DFT results

trigonal MgLaPt₂Al₂ (P3̄m1) by PET-MAD-S 1.6 (machine-learned potential) => cell volume V 117.3 Å³, number of atoms in the cell 6
tetragonal Mn₂Sb (P4/nmm) by DFT (PBEsol) (remark: not the ground state) => cell volume V 93.24 Å³, number of atoms in the cell 6, volume per atom 15.54 Å³
HfO2 (P42/nmc) by revPBE => cell volume V 69.43 Å³, number of atoms in the cell 6
monoclinic K₂S₂O₅ (P2₁/m) by MACE-MPA-0 (machine-learned potential) => cell volume V 342.9 Å³, number of atoms in the cell 18
orthorhombic Pb₇Zr₃O₂₀ (Cmmm) by DFT (r2SCAN) => cell volume V 825.0 Å³, number of formula units Z 2, volume per atom 13.75 Å³
orthorhombic BiTaO₄ (Pnna) by hybrid DFT (HSE06) => cell volume V (Z = 4) 333.4 Å³
monoclinic Ni₂MnPtO₈ (P2/m) by r2SCAN+U => cell volume V 115.2 Å³, number of formula units Z 1
monoclinic RuRhPt₆ (C2/m) by DFT (r2SCAN) => cell volume V (16 atoms) 238.7 Å³, volume per atom 14.92 Å³
orthorhombic SiCP₂ (Pmn2₁) by DFT (PBEsol) => cell volume V (Z = 2) 114.5 Å³
hexagonal SiC (P6̄m2) by DFT (r2SCAN) => cell volume V (2 atoms) 17.99 Å³
tetragonal VPd₂Ag (P4/mmm) by r2SCAN+rVV10 => cell volume V (Z = 1) 59.08 Å³, volume per atom 14.77 Å³
IrPt3 (Pmmm) by DFT (r2SCAN) => cell volume V (Z = 1) 60.25 Å³
tetragonal KCuGaF₆ (P4̄2₁m) by HSE06+D3 => cell volume V 244.6 Å³, number of atoms in the cell 18
CdI2-type MgI₂ (P3̄m1) by vdW-DF2 => cell volume V (Z = 1) 108.9 Å³
tetragonal Ag₈PbMg₁₆CdGa₆S₃₂ (P4̄2m) by hybrid DFT (HSE06) => cell volume V (Z = 1) 1453 Å³
schmitterite (UTeO5) (Pbcm) by r2SCAN+D4 => cell volume V (Z = 4) 421.7 Å³
monoclinic Sb₃Te₂Se₂ (C2/m) by DFT (r2SCAN) => cell volume V 442.0 Å³, number of formula units Z 2, volume per atom 31.57 Å³
trigonal Sb₃AlB₂P₆ (P31m) by DFT (PBE) => cell volume V 243.3 Å³, number of formula units Z 1
monoclinic ordered In₀.₆Al₀.₂Ga₀.₂P (Cm) by GFN1-xTB (tight binding) => cell volume V (20 atoms) 485.0 Å³
cubic NiO (Fm3̄m) by r2SCANh => cell volume V (8 atoms) 72.08 Å³, volume per atom 9.010 Å³
Hf2AlN (R-3m) by DFT (r2SCAN) => cell volume V (hexagonal axes) 188.4 Å³, number of formula units Z 3
chernovite-(Y) (YAsO₄) by DFT (PBEsol) => cell volume V (24 atoms) 314.3 Å³, volume per atom 13.09 Å³
monoclinic Ga₂O₃ by SevenNet-l3i5 (machine-learned potential) => cell volume V 219.1 Å³, number of atoms in the cell 20
rhombohedral InAsO₃ (R3m) by hybrid DFT (HSE06) => cell volume V (hexagonal axes, 15 atoms) 234.0 Å³